Calculated properties

## δ-Pd2Al3 (P-3m1)
HSE06 results
lowest optical phonon at the zone centre (negative if imaginary): 148.4 cm⁻¹

## hafnium germanide Hf3Ge2 (P4/mbm), single silver impurity atom
r²SCAN results
remark: it replaces Hf; with a chemical potential of -0.72 eV for the replaced atom
heat of solution from its element: 0.97 eV